orthorhombic Ag2SiTe2Se (Cmc21, #36) by r2SCAN+rVV10 -> field gradient Vzz (Se) -29.4 ×10²¹ V/m², field gradient's asymmetry (Se) 0.67
monoclinic C6H2Cl3OTl (C2/c, #15) by r2SCAN+rVV10 -> field gradient Vzz (Tl) 10.4 ×10²¹ V/m², field gradient's asymmetry (Tl) 0.55, field gradient Vzz (O) 13.6 ×10²¹ V/m², field gradient's asymmetry (O) 0.67, quadrupole coupling size (O) 8.43 MHz, highest NQR line (O) 2.36 MHz
trigonal Hf2C (P-3m1, #164) by r²SCAN -> field gradient Vzz (Hf) 2.03 ×10²¹ V/m², field gradient's asymmetry (Hf) 0.00, quadrupole coupling size (Hf) 165 MHz, highest NQR line (Hf) 35.5 MHz, field gradient Vzz (C) 0.21 ×10²¹ V/m², field gradient's asymmetry (C) 0.00
monoclinic La4GeSb (P21/m, #11) by r²SCAN -> field gradient Vzz (Ge) -2.88 ×10²¹ V/m², field gradient's asymmetry (Ge) 0.30, quadrupole coupling size (Ge) 13.7 MHz, highest NQR line (Ge) 2.26 MHz, field gradient Vzz (Sb) 7.10 ×10²¹ V/m², field gradient's asymmetry (Sb) 0.80
orthorhombic NiPd3Au2 (Cmmm, #65) by r²SCAN -> field gradient Vzz (Ni) 9.36 ×10²¹ V/m², field gradient's asymmetry (Ni) 0.34, quadrupole coupling size (Ni) 36.7 MHz, highest NQR line (Ni) 18.7 MHz
rhombohedral RbAg2BiCl6 (R3, #146) by r2SCAN+rVV10 -> field gradient Vzz (Rb) 2.65 ×10²¹ V/m², field gradient's asymmetry (Rb) 0.00, quadrupole coupling size (Rb) 8.57 MHz, highest NQR line (Rb) 4.28 MHz, field gradient Vzz (Bi) -4.12 ×10²¹ V/m², field gradient's asymmetry (Bi) 0.00
rhombohedral BaPbIn2I6 (R3, #146) by r2SCAN+rVV10 -> field gradient Vzz (Ba) 3.50 ×10²¹ V/m², field gradient's asymmetry (Ba) 0.00, quadrupole coupling size (Ba) 20.0 MHz, highest NQR line (Ba) 10.0 MHz, field gradient Vzz (Pb) 0.79 ×10²¹ V/m², field gradient's asymmetry (Pb) 0.00
CsTlGa2Br8 (R-3) by r2SCAN+rVV10 -> field gradient Vzz (Cs) -3.57 ×10²¹ V/m², field gradient's asymmetry (Cs) 0.00, quadrupole coupling size (Cs) 0.296 MHz, highest NQR line (Cs) 0.063 MHz, field gradient Vzz (Tl) -0.028 ×10²¹ V/m², field gradient's asymmetry (Tl) 0.00
tetragonal Fe2Rh9Ir (P4/mmm, #123) by r²SCAN -> field gradient Vzz (Fe) -0.13 ×10²¹ V/m², field gradient's asymmetry (Fe) 0.00
monoclinic Ni8Ir2Ga (C2/m, #12) by r²SCAN -> field gradient Vzz (Ga) -0.79 ×10²¹ V/m², field gradient's asymmetry (Ga) 0.95, quadrupole coupling size (Ga) 3.28 MHz, highest NQR line (Ga) 1.87 MHz
Sr3NiAg (C2/m) by r²SCAN -> field gradient Vzz (Ag) -3.86 ×10²¹ V/m², field gradient's asymmetry (Ag) 0.01
monoclinic PaOCl (C2/m, #12) by r2SCAN+rVV10 -> field gradient Vzz (O) 1.74 ×10²¹ V/m², field gradient's asymmetry (O) 0.04, quadrupole coupling size (O) 1.08 MHz, highest NQR line (O) 0.323 MHz, field gradient Vzz (Cl) 0.41 ×10²¹ V/m², field gradient's asymmetry (Cl) 0.49